At the r2SCAN and r2SCAN+rVV10 level, Ca(PF6)2 (space group P-4m2) shows a highest frozen-ion linear electro-optic coefficient of 0.43 pm/V.